compound	space group	case	functional	computed bandgap energy [eV]
GdCu16Cd8Sn7Te23S8I	P1	-	r2SCAN+rVV10	0.12
NaCaLaBr₆	P3	-2.25% biaxial strain parallel to (11-20), zero out-of-plane strain	HSE06	4.93